r2SCAN, harmonic run on Hf2ZnN (P6_3/mmc) finished: lowest zone-center optical phonon frequency from r2SCAN (imaginary modes shown as negative) = 48 cm⁻¹, highest q = 0 phonon frequency from the analytic part of the r2SCAN dynamical matrix = 542 cm⁻¹, lowest r2SCAN vibrational frequency among modes that double the unit cell (negative for an imaginary mode) = 31 cm⁻¹, largest imaginary phonon frequency (r2SCAN, given as negative, 0 if none) = 0 cm⁻¹, maximum phonon frequency (r2SCAN) = 557 cm⁻¹, average phonon frequency (r2SCAN) = 226 cm⁻¹